DFT results

Task: estimate the Meep, on r2SCAN result for NaSrZn3Si [Fmmm, No. 69].
Answer: wire-grid extinction ratio at 248 nm 15.4 dB and wire-grid transmittance at 248 nm 40 %

Task: estimate the r2SCAN+rVV10 result for amorphous Ta-Ba-O (cation ratio Ta:Ba = 84:16) (remark: a learned potential made the glass).
Answer: density 7.11 g/cm³